hcp rhenium
functional: r2SCAN
centre wavenumber of the strongest Raman band: 115 cm^-1

Co4IrNi7 (P-1)
functional: r2SCAN
C44: 107 GPa
C55: 83.7 GPa
C66: 132 GPa
C14: -0.2 GPa
C15: -37.8 GPa
C16: -2.9 GPa

Al4Co3Ru (P4/mmm)
functional: MACE-MPA-0 (machine-learned potential)
lowest ω_opt(Γ) (< 0 if imaginary): 109.4 cm^-1

AsNa2O4Rb (I-42m)
functional: r2SCAN
formation energy relative to the convex hull: 1 meV per atom
cohesive energy: 4.01 eV per atom
density ρ: 3.60 g/cm³

Si(001)/CaSi interface, with segregated La
functional: r2SCAN with HSE06 band edges
remark: this method failed its lab check
n-SBH: 0.39 eV
p-SBH: 0.73 eV

HgGeF5 (P-1)
functional: r2SCAN+rVV10
number of electrons in occupied 2p states per F atom: 5.6
fluorine 2p band centre (filled states only, valence band top at zero): -3.89 eV

fergusonite LuNbO4 (C2/c), -1% uniaxial strain along [010]
functional: HSE06+BSE
remark: doubtful
binding energy E_bind of the lowest momentum-direct exciton: 0.838 eV
lowest bright exciton energy: 4.963 eV
n(589 nm) with excitonic effects: 2.245

Mn4TaZr (R3m)
functional: r2SCAN
number of electrons in occupied 4d states per Zr atom: 3.3
centroid of the occupied Zr 4d PDOS (EF = 0): -2.13 eV
number of electrons in occupied 5d states per Ta atom: 4.1
centroid of the occupied Ta 5d PDOS (EF = 0): -2.04 eV
number of electrons in occupied 3d states per Mn atom: 5.7
centroid of the occupied Mn 3d PDOS (EF = 0): -2.78 eV

F6MgSnZn (P312), conduction electrons
functional: r2SCAN with spin–orbit coupling
highest power factor normalised by the relaxation time at room temperature: 8.8 ×10¹⁰ W/(m K² s)
highest power factor normalised by the relaxation time at 600 K: 24 ×10¹⁰ W/(m K² s)
highest power factor normalised by the relaxation time at 900 K: 39 ×10¹⁰ W/(m K² s)

NiPt2Rh9 (P4/mmm)
functional: r2SCAN
magnetic moment: 0.3 μB per atom

MgCN2(01-12)/NaLuS2(0001) interface
functional: r2SCAN+rVV10 with HSE06 band edges
valence-band offset (MgCN2 minus NaLuS2): -1.92 eV
conduction-band offset (MgCN2 minus NaLuS2): -0.14 eV

SnGeO4 (I-4m2), at 5 GPa
functional: rigid-ion Morse (force field)
mean atomic volume: 11 Å^3/atom

InGaAs (In fraction 0.125)/Al0.0625Ga0.9375As0.75P0.25 heterostructure (substrate: GaAs(001))
functional: HSE06 with spin–orbit coupling
conduction-band offset (Al0.0625Ga0.9375As0.75P0.25 minus In0.125Ga0.875As): 0.310 eV
valence-band offset (In0.125Ga0.875As minus Al0.0625Ga0.9375As0.75P0.25): 0.169 eV
calculated energy gap of In0.125Ga0.875As: 1.09 eV
calculated energy gap of Al0.0625Ga0.9375As0.75P0.25: 1.57 eV

CGeSi4Sn2 (Pm), external pressure of 4.5 GPa
functional: r2SCAN
unit-cell parameter a: 6.616 Å
b-axis lattice constant: 3.835 Å
lattice parameter c: 6.689 Å
density ρ: 4.533 g/cm³
average nearest-neighbor distance: 2.176 Å
minimum first-shell distance around Si: 1.915 Å

Na4O5S (I4)
functional: HSE06+BSE
binding energy E_bind of the lowest momentum-direct exciton: 2.173 eV

IrLaPdSn2 (P4/nmm)
functional: r2SCAN
absorption cross section per unit volume of a small sphere in water from 400 to 700 nm: 23 μm²/μm³
absorption cross section per unit volume of a small sphere in water from 700 to 1350 nm: 7.0 μm²/μm³

BaMoO4(101) on hexagonal Si3N4(11-20)
functional: r2SCAN+rVV10
work per unit area to separate the interface into two free surfaces: 2.18 J/m2
minimum distance across the interface d_min: 1.63 Å
dipole potential step across the interface: -2.90 eV

bixbyite indium(III) oxide (Ia-3), O_i–Si_In complex
functional: HSE06
E_bind (Fermi level at the host's own trapped hole's level, positive means attraction): 0.25 eV
E_bind (Fermi level in the middle of the gap, positive means attraction): 0.94 eV
E_bind (Fermi level at the conduction band minimum, positive means attraction): 1.42 eV
E_bind (neutral pair from neutral constituents, positive means attraction): 0.94 eV

α-Al2O3 (R-3c), C on O's site next to Si on Al's site
functional: HSE06
remark: C_O–Si_Al(+5) has rearranged away from the named sites; C_O–Si_Al(+5) may not be converged; the host may rearrange around C_O–Si_Al(+5)
(+5/+3) transition level above the valence band: 1.52 eV
(+5/+3) transition level below the conduction band: 6.59 eV

AgAuBaMg2 (I4mm)
functional: r2SCAN
NN Mg–Au separation: 2.78 Å
NN Mg–Ag separation: 2.86 Å
NN Ba–Au separation: 3.52 Å

B6BrCs3H12Se4 (P6_3mc), V_H center, 6c site at fractional coordinates (0.43, 0.57, 0.8), chemical potentials from the compound's predicted decomposition products
functional: r2SCAN with HSE06 band edges
defect formation energy ΔHD,q (q = +1, EF = EV): -0.26 eV
defect formation energy ΔHD,q (q = 0, EF = EV): 1.87 eV
defect formation energy ΔHD,q (q = -1, EF = EV): 6.03 eV

hexagonal ZIS (P-3m1)
functional: HSE06 with spin–orbit coupling
S (undoped, 600 K): -676 μV K⁻¹
S (undoped, 900 K): -438 μV K⁻¹

MgGaAlSeS2Te (P1), -0.8% biaxial strain in the (001) plane
functional: PBEsol
lowest ω_opt(Γ) (< 0 if imaginary): 69.92 cm^-1
⟨ε∞⟩: 6.277
directionally averaged long-wavelength refractive index: 2.505

15R-silicon carbide, O_C center (site 2 of 5), sublattice concentration 1/35
functional: GFN1-xTB (tight binding)
calculated widest band gap in the vicinity of the Fermi level: 2.167 eV
calculated energy separation between the highest filled and lowest empty states: 0.000 eV
observed: undoped SiC (15R, R3m): band gap 3.0 eV (indirect)